Simulation summary

r²SCAN predicts that the magnesium molybdenum oxide Mg₃MoO₆ (#148) has a r2SCAN gap without the coupling of 2.81 eV.
r²SCAN predicts that the calcium gold arsenide Ca₈AuAs₅ (#82) has a r2SCAN gap without the coupling of 1.20 eV.
r²SCAN predicts that K₂PO₂N (#63) has a r2SCAN gap without the coupling of 3.64 eV.
r²SCAN gives C16H16N4O (P-1) a r2SCAN gap without the coupling of 2.36 eV.